DFT-r2SCAN predicts that YRhSi2 (Cmcm, orthorhombic) has a cell volume V of 282.7 Å³ and a number of formula units Z of 4.
DFT-PBEsol gives ZrTiO4 (P-4m2) a cell volume V of 62.42 Å³ and a number of atoms in the cell of 6.